DFT results

r²SCAN predicts that B2 Be1 C2 (space group Pmmn, No. 59) has a unit cell volume of 155.8 Å³ and a number of formula units Z of 4.
GGA-PBE predicts that Bi1 Cs2 Ga1 (space group C2/c, No. 15) has a unit cell volume of 1577 Å³ and a number of formula units Z of 8.
B3LYP predicts that hexagonal CrSi2 has a unit cell volume of 106.6 Å³ and a number of formula units Z of 3.
GGA-PBEsol gives Al1 Ga3 In1 Sb5 (space group Pm, No. 6) a unit cell volume of 599.6 Å³, a number of formula units Z of 2 and a volume per atom of 29.98 Å³.
PET-OMAD-S (machine-learned potential) predicts that Li1 Mg1 (space group P4/mmm, No. 123) (remark: doubtful) has a unit cell volume (Z = 1) of 39.60 Å³.
r²SCAN predicts that AgScSe2 (space group P-3m1) has a unit cell volume of 87.12 Å³ and a number of atoms in the cell of 4.
GGA-PBEsol gives GeO2 (space group C2/c) a unit cell volume of 487.7 Å³, a number of formula units Z of 12 and a volume per atom of 13.55 Å³.
r²SCAN predicts that Ca3Pd2Cu (space group Pnma) has a unit cell volume of 565.0 Å³, a number of formula units Z of 4 and a volume per atom of 23.54 Å³.
r2SCAN+rVV10 gives O2 Te1 (space group P212121, No. 19) a unit cell volume (24 atoms) of 374.2 Å³.
GGA-PBEsol predicts that Cd1 Cs1 Mg1 Na1 Sb2 (space group Cm, No. 8) has a unit cell volume of 378.1 Å³ and a number of formula units Z of 2.
BLYP gives Mg1 O1 (space group R-3m, No. 166) a unit cell volume (hexagonal axes, 48 atoms) of 470.5 Å³ and a volume per atom of 9.803 Å³.
r2SCAN+rVV10 gives Rh3 Zn5 (space group Pnma, No. 62) a unit cell volume (Z = 4) of 424.0 Å³.
PBE+U gives Ni1 O4 Tl1 V1 (space group Pnma, No. 62) a unit cell volume of 315.6 Å³, a number of formula units Z of 4 and a volume per atom of 11.27 Å³.
MS1 gives Ag1 P1 Ru1 (space group F-43m, No. 216) a unit cell volume (12 atoms) of 182.2 Å³.
SevenNet-0 (machine-learned potential) predicts that Hg2 Mg1 Se2 Te1 (space group Immm, No. 71) has a unit cell volume of 303.1 Å³ and a number of formula units Z of 2.
optB88-vdW gives Bi3 Ge1 Sb1 Se7 (space group P3m1, No. 156) a unit cell volume of 336.7 Å³, a number of formula units Z of 1 and a volume per atom of 28.06 Å³.
HSE predicts that MgCu2-type NpNi2 has a unit cell volume of 361.7 Å³ and a number of atoms in the cell of 24.
LAK predicts that Ag1 Bi1 P2 S6 (space group P-1, No. 2) has a unit cell volume of 476.8 Å³ and a number of formula units Z of 2.
GGA-PBEsol gives B1 Ca3 O3 P1 (space group P63/mmc, No. 194) a unit cell volume (16 atoms) of 257.4 Å³.
GGA-PBEsol gives Al1 Lu2 Nb1 O7 (space group Cm, No. 8) a unit cell volume (Z = 2) of 309.7 Å³.
r²SCAN predicts that Hf5 In1 Zn4 (space group P4/mmm, No. 123) has a unit cell volume of 184.0 Å³ and a number of formula units Z of 1.
r²SCAN predicts that Hf1 Ti3 (space group P4/mmm, No. 123) has a unit cell volume of 74.48 Å³ and a number of formula units Z of 1.
r²SCAN predicts that N3 W1 Y1 (space group R3c, No. 161) has a unit cell volume (hexagonal axes) of 366.9 Å³, a number of atoms in the cell of 30 and a volume per atom of 12.23 Å³.
PET-OMAD-S (machine-learned potential) gives Ag1 Cu2 Sn1 (space group F-43m, No. 216) a unit cell volume of 247.8 Å³ and a number of atoms in the cell of 16.